Computed values

- W$_2$VMo [Fm$\bar{3}$m], on the lattice of Nb2VMo: HSE softest optical mode frequency at q = 0 (negative if unstable) 150.9 1/cm